First-principles data

Calculations on MoN2Ti (space group #164) with PBEsol+SOC yield a volume of the unit cell of 38.45 Å³ and a number of formula units Z of 1.

Calculations on AlO6Pr2Ti (space group #148) with DFT (PBE) yield a volume of the unit cell (hexagonal axes, 30 atoms) of 345.5 Å³ and a volume per atom of 11.52 Å³.

With r2SCAN meta-GGA, we obtain for γ-CMo a volume of the unit cell of 20.68 Å³, a number of formula units Z of 1 and a volume per atom of 10.34 Å³.

With HSE06 hybrid DFT, we obtain for CdF6Mo (space group #148) (remark: doubtful: it relaxed to a cell whose proportions differ from the given one's by over 8%) a volume of the unit cell (hexagonal axes, Z = 3) of 400.8 Å³ and a volume per atom of 16.70 Å³.

With DFT (PBEsol), we obtain for AsCa2F (space group #59) a volume of the unit cell (8 atoms) of 174.4 Å³.

Calculations on Hg3S2Te3Zn2 (space group #8) with PET-OMat-S+D3(BJ) (machine-learned potential) yield a volume of the unit cell (20 atoms) of 568.4 Å³.

With r2SCAN meta-GGA, we obtain for Pa3Sb4 (space group #220) a volume of the unit cell of 764.7 Å³ and a number of formula units Z of 4.

Calculations on MnP-type PtSi with SevenNet-l3i5 (machine-learned potential) yield a volume of the unit cell of 123.1 Å³ and a number of atoms in the cell of 8.

With r²SCAN+rVV10, we obtain for CuHfO3 (space group #161) a volume of the unit cell (hexagonal axes) of 336.2 Å³, a number of atoms in the cell of 30 and a volume per atom of 11.21 Å³.

Calculations on Cd3HgSTe3 (space group #160) with HISS yield a volume of the unit cell (hexagonal axes) of 772.0 Å³ and a number of formula units Z of 3.

With AM05, we obtain for Al4PtSi (space group #123) a volume of the unit cell of 103.7 Å³ and a number of formula units Z of 1.

Calculations on alpha-O3W (space group #129) with DFT (PBEsol) yield a volume of the unit cell (8 atoms) of 111.5 Å³ and a volume per atom of 13.93 Å³.

With r2SCAN meta-GGA, we obtain for Pd2Pt4V (space group #12) a volume of the unit cell of 206.6 Å³ and a number of formula units Z of 2.

Calculations on NaLaS2 (space group R-3m) with revPBE yield a volume of the unit cell (hexagonal axes) of 323.1 Å³ and a number of atoms in the cell of 12.

With r2SCAN meta-GGA, we obtain for HfSi4Ti (space group #38) a volume of the unit cell of 182.4 Å³, a number of formula units Z of 2 and a volume per atom of 15.20 Å³.

Calculations on BaO6PbZr2 (space group #225) with HSE06 hybrid DFT yield a volume of the unit cell (Z = 4) of 580.4 Å³.

With r2SCAN meta-GGA, we obtain for Ba2SrIn2O6 (space group I4/mmm) a volume of the unit cell of 365.2 Å³ and a number of formula units Z of 2.

Calculations on Ru3Sb (space group #221) with DFT (PBEsol) yield a volume of the unit cell of 59.43 Å³, a number of atoms in the cell of 4 and a volume per atom of 14.86 Å³.

With r2SCAN meta-GGA, we obtain for Ba5Ti2N6 (space group P-1) a volume of the unit cell (26 atoms) of 522.9 Å³.

With DFT (PBE), we obtain for Si4TaZr (space group #6) a volume of the unit cell (Z = 1) of 95.51 Å³.

Calculations on O4TiV (space group #65) with r2SCAN meta-GGA yield a volume of the unit cell of 121.5 Å³ and a number of atoms in the cell of 12.

With r2SCAN meta-GGA, we obtain for Ti2V2Mo3 (space group C2/m) a volume of the unit cell of 214.8 Å³ and a number of atoms in the cell of 14.

With r2SCAN meta-GGA, we obtain for Sr2TiPt7P3 (space group I-4m2) a volume of the unit cell (26 atoms) of 455.5 Å³.

With DFT (PBEsol), we obtain for CdO3Ti (space group #161) a volume of the unit cell (hexagonal axes) of 335.9 Å³, a number of formula units Z of 6 and a volume per atom of 11.20 Å³.